Within r2SCAN with spin-orbit coupling, CdPdCl₄ (space group P4̄2₁m, #113) is found to have an α_R (CBM, r2SCAN) of 0.09 eV Å and a valence-band-edge valley splitting calculated with r²SCAN of 0.000 meV.